DFT results

## RbAlTiO₄ (C2)
r2SCAN meta-GGA results
magnetic moment: 0.00 μB per formula unit

## CaLa23V7BO48 (Pm)
HSE06 hybrid DFT results
total magnetic moment: 13.00 μB per formula unit

## NbFeSi (Pnma)
r2SCAN meta-GGA results
total magnetic moment: 0.00 μB per formula unit

## Cu2MnSnS4 (Fmm2)
r²SCAN+rVV10 results
remark: another spin order may be lower
total spin moment per formula unit: 5.00 μB

## NbV3O (P4/mmm)
DFT (PBEsol) results
magnetic moment: 0.00 μB/formula unit

## Cu8Sn2Se2S7 (P1)
r2SCAN meta-GGA results
magnetic moment per formula unit: 0.00 μB

## Rb₂MnF₅ (P4/mmm)
r²SCAN+U+rVV10 results
magnetic moment: 0.00 μB per formula unit

## TmMg7Pd8Sn8 (F-43m)
r2SCAN meta-GGA results
remark: 4f moments left out
magnetic moment: 0.00 μB per formula unit